DFT results

VRuCoSi3 [R3m], neutral Co vacancy, 24-atom cell, from the pure elements / hybrid DFT (HSE06) (remark: doubtful: it includes the strain energy of another functional's geometry) / E_f: 2.46 eV